hexagonal Nb₂Mn₃Ru (No. 194) was studied in DFT (r2SCAN), where its ħω_p equals 1.68 eV, its RMS Fermi velocity equals 1.40 ×10⁵ m/s, its bulk resistivity × electron mean free path equals 26.4 ×10⁻¹⁶ Ω m², its lowest free-carrier plasma energy equals 1.64 eV, its maximum Drude plasma frequency equals 1.69 eV and its best-axis ρλ equals 26.2 ×10⁻¹⁶ Ω m².

monoclinic CaPt₃In₆ (No. 11) was studied in DFT (r2SCAN), where its ħω_p equals 4.03 eV, its RMS Fermi velocity equals 5.99 ×10⁵ m/s, its bulk resistivity × electron mean free path equals 19.4 ×10⁻¹⁶ Ω m², its lowest free-carrier plasma energy equals 3.30 eV, its maximum Drude plasma frequency equals 5.05 eV and its best-axis ρλ equals 13.1 ×10⁻¹⁶ Ω m².

tetragonal SrAuSi₃ (No. 107) was studied in DFT (r2SCAN), where its ħω_p equals 5.05 eV, its RMS Fermi velocity equals 8.65 ×10⁵ m/s, its bulk resistivity × electron mean free path equals 18.6 ×10⁻¹⁶ Ω m², its lowest free-carrier plasma energy equals 2.49 eV, its maximum Drude plasma frequency equals 5.92 eV and its best-axis ρλ equals 14.1 ×10⁻¹⁶ Ω m².

Within DFT (r2SCAN), orthorhombic La₄AgGeO (No. 63) is found to have a ħω_p of 1.79 eV, an RMS Fermi velocity of 2.41 ×10⁵ m/s, a bulk resistivity × electron mean free path of 38.6 ×10⁻¹⁶ Ω m², a lowest free-carrier plasma energy of 1.65 eV, a maximum Drude plasma frequency of 1.87 eV and a best-axis ρλ of 35.6 ×10⁻¹⁶ Ω m².

cubic CaLaRh₂ (No. 225) was studied in DFT (r2SCAN), where its ħω_p equals 4.94 eV, its RMS Fermi velocity equals 6.60 ×10⁵ m/s and its bulk resistivity × electron mean free path equals 13.5 ×10⁻¹⁶ Ω m².

Fe5ZnAl2 (I4/mmm) was studied in DFT (r2SCAN), where its ħω_p equals 4.78 eV, its RMS Fermi velocity equals 3.55 ×10⁵ m/s, its bulk resistivity × electron mean free path equals 10.2 ×10⁻¹⁶ Ω m², its lowest free-carrier plasma energy equals 4.75 eV, its maximum Drude plasma frequency equals 4.79 eV and its best-axis ρλ equals 9.08 ×10⁻¹⁶ Ω m².

rhombohedral Sn₄As₃ (No. 166) was studied in r2SCAN+rVV10, where its ħω_p equals 5.08 eV, its RMS Fermi velocity equals 9.39 ×10⁵ m/s, its bulk resistivity × electron mean free path equals 19.0 ×10⁻¹⁶ Ω m², its lowest free-carrier plasma energy equals 3.86 eV, its maximum Drude plasma frequency equals 5.59 eV and its best-axis ρλ equals 16.1 ×10⁻¹⁶ Ω m².

rhombohedral Y₂BiSe (No. 166) was studied in r2SCAN+rVV10, where its ħω_p equals 3.93 eV, its RMS Fermi velocity equals 6.19 ×10⁵ m/s, its bulk resistivity × electron mean free path equals 20.5 ×10⁻¹⁶ Ω m², its lowest free-carrier plasma energy equals 3.65 eV, its maximum Drude plasma frequency equals 4.06 eV and its best-axis ρλ equals 19.4 ×10⁻¹⁶ Ω m².